When Cs2CdZrS4 [Fddd] is calculated with r2SCAN+rVV10, the S quadrupolar coupling constant C_Q (absolute value) is 11.8 MHz and the highest NQR transition frequency for S is 5.94 MHz.
When AsI6K2Li [R-3] is calculated with r2SCAN+rVV10, the Li quadrupolar coupling constant C_Q (absolute value) is 0.0098 MHz, the highest NQR transition frequency for Li is 0.0049 MHz, the principal component of the electric field gradient at the arsenic site is -0.37 ×10²¹ V/m², the η_Q(As) is 0.00, the As quadrupolar coupling constant C_Q (absolute value) is 2.80 MHz and the highest NQR transition frequency for As is 1.40 MHz.